{"compound": "PdPbF6", "space_group": "#148", "system": "(0001) biaxial strain, ε = +1%", "method": "G0W0+BSE", "optical gap (lowest bright exciton) [eV]": 4.558}
{"compound": "CoCl3", "space_group": "R-3", "method": "G0W0+BSE", "optical gap (lowest bright exciton) [eV]": 3.994, "onset energy of strong light absorption (abs. coeff. 10/μm) [eV]": 3.995, "reflectance at 589 nm [%]": 14.51, "real part of the complex refractive index at 589 nm": 2.231}
{"compound": "Pd2SnPbF12", "space_group": "#166", "method": "G0W0+BSE", "optical gap (lowest bright exciton) [eV]": 4.422}
{"compound": "Cs2NiTeO6", "space_group": "P-3m1", "method": "G0W0+BSE", "optical gap (lowest bright exciton) [eV]": 3.186}
{"compound": "SrRhO6Cl", "space_group": "#149", "method": "HSE06+BSE", "optical gap (lowest bright exciton) [eV]": 2.600}